{"formula": "PbMnCl6", "sg": "R-3m, no. 166", "xc": "r2SCAN+U+rVV10", "total magnetic moment per formula unit [μB]": 0.00}
{"formula": "Hf3C2Sb2", "sg": "R-3m, no. 166", "xc": "DFT (r2SCAN)", "magnetic moment per formula unit [μB]": 0.00}
{"formula": "ZnCdNi4O8", "sg": "F-43m", "xc": "DFT (PBEsol)", "remark": "another spin order may be lower", "magnetic moment per formula unit [μB]": 3.91}
{"formula": "La2NiScSe5", "sg": "Cmc2_1, no. 36", "xc": "DFT (r2SCAN)", "magnetic moment [μB per formula unit]": 0.00}
{"formula": "CeSi", "sg": "Pnma, no. 62", "xc": "DFT-LDA", "net moment [μB/formula unit]": 0.29}
{"formula": "Sb4Si3S12", "sg": "P-43m, no. 215", "xc": "DFT (r2SCAN)", "magnetic moment [μB/formula unit]": 0.00}
{"formula": "PdPtSe2", "sg": "P2_1/c, no. 14", "xc": "DFT (r2SCAN)", "net magnetic moment [μB/formula unit]": 0.00}
{"formula": "LiMnAs", "sg": "P-62m, no. 189", "xc": "DFT (r2SCAN)", "net magnetic moment [μB/formula unit]": 0.00}